We ran PET-MAD-S 1.6 (machine-learned potential) on SnGeCSi₅ (P222) (-1.5% [001] uniaxial strain) and found that its energy relative to the unstrained cell is 1.386 meV/atom and its uniaxial stress, positive in tension is -1.509 GPa.